DFT results

[DFT-r2SCAN] GaFeU (space group P6̄2m) (remark: doubtful): conventional cell volume = 153.5 Å³, number of formula units Z = 3
[PET-OMat-S (machine-learned potential)] GeSi₃O₈ (space group Immm): conventional cell volume = 203.0 Å³, number of formula units Z = 2, volume per atom = 8.458 Å³
[DFT-r2SCAN] ZrNbCN (space group R3m): conventional cell volume (hexagonal axes, 12 atoms) = 140.9 Å³
[MACE-MPA-0 (machine-learned potential)] Co₃RhSi₄ (space group R3): conventional cell volume (hexagonal axes, 24 atoms) = 274.7 Å³
[MACE-MPA-0 (machine-learned potential)] cubic boron arsenide (space group F4̄3m): conventional cell volume = 111.0 Å³, number of atoms in the cell = 8, volume per atom = 13.88 Å³
[DFT-r2SCAN] Os₁₇Re₁₂ (space group I4̄3m): conventional cell volume = 853.8 Å³, number of formula units Z = 2
[DFT-r2SCAN] Ta3Mo (space group Fm-3m): conventional cell volume = 277.9 Å³, number of formula units Z = 4
[DFT-r2SCAN] GaPt₂CaSr (space group Imm2): conventional cell volume = 224.3 Å³, number of atoms in the cell = 10
[DFT-r2SCAN] TlAu₆Cu₁₈Te (space group Pmmm): conventional cell volume = 754.5 Å³, number of atoms in the cell = 52
[DFT-r2SCAN] Al₆TcTi (space group Cmmm): conventional cell volume = 238.2 Å³, number of formula units Z = 2, volume per atom = 14.89 Å³
[PET-OMat-S (machine-learned potential)] Al₃NiCoPdHf₃ (space group P6̄): conventional cell volume = 145.6 Å³, number of formula units Z = 1
[DFT-r2SCAN] Sc9Ni5Ge8 (space group Immm): conventional cell volume = 742.3 Å³, number of formula units Z = 2
[DFT-HSE06] Mg₇SiN₆ (space group Ibam): conventional cell volume (56 atoms) = 630.6 Å³, volume per atom = 11.26 Å³
[PET-MAD-S 1.6 (machine-learned potential)] LiAgF2 (space group P63/mmc): conventional cell volume (Z = 2) = 87.63 Å³
[WC] AgRbI₂ (space group P3̄m1): conventional cell volume = 144.2 Å³, number of formula units Z = 1, volume per atom = 36.05 Å³
[MACE-MPA-0+D3(BJ) (machine-learned potential)] BaSrZr2O6 (space group Cmmm): conventional cell volume = 294.5 Å³, number of formula units Z = 2, volume per atom = 14.72 Å³
[DFT-r2SCAN] Au₂SrBaS₂F₂ (space group P4mm): conventional cell volume (8 atoms) = 158.1 Å³
[optB88-vdW] Sb₂TeSe (space group P3m1): conventional cell volume = 382.7 Å³, number of formula units Z = 3
[r2SCAN+D3(BJ)-ATM] GaHgSbTe (space group R3m): conventional cell volume (hexagonal axes) = 377.7 Å³, number of formula units Z = 3
[DFT-PBE] LiZnC12 (space group P6/mmm): conventional cell volume (14 atoms) = 188.5 Å³
[r2SCAN+rVV10] W₂TaSi₆ (space group C222): conventional cell volume = 244.8 Å³, number of formula units Z = 2, volume per atom = 13.60 Å³
[r2SCAN+rVV10] Bi₂ZnCaBa (space group Cmc2₁): conventional cell volume = 653.8 Å³, number of atoms in the cell = 20, volume per atom = 32.69 Å³
[DFT-HSE06] Cs2SnF2Br2Cl2 (space group Fmmm): conventional cell volume = 1180 Å³, number of formula units Z = 4
[PET-OMat-S (machine-learned potential)] silicon carbide (space group P3m1): conventional cell volume (Z = 4) = 86.63 Å³